First-principles data

At the r²SCAN level, nickel osmium oxide (NiOsO4) (Cmmm, no. 65) shows a total magnetic moment per formula unit of 1.0 μB.
According to HSE06, Fe2Al intermetallic (I4/mmm, no. 139) has a total magnetic moment per formula unit of 5.38 μB.
At the r²SCAN level, calcium zirconium titanium oxide (Ca2ZrTiO6) (P2_1/c, no. 14) shows a total magnetic moment per formula unit of 0.00 μB.
At the r²SCAN level, Rb4Sc14Se14S7 (R3, no. 146) shows a total magnetic moment per formula unit of 0.00 μB.
According to PBEsol, MnFe2O4 (Fd-3m) has a total magnetic moment per formula unit of 7.0 μB.
At the r2SCAN+rVV10 level, GaSbO4 (Cmmm, no. 65) shows a total magnetic moment per formula unit of 0.00 μB.
At the r²SCAN level, Mn5Ir2Ga intermetallic (P-4m2, no. 115) shows a total magnetic moment per formula unit of 4.27 μB.
According to r²SCAN, CaMg3Nb5 intermetallic (P4/nmm, no. 129) has a total magnetic moment per formula unit of 0.00 μB.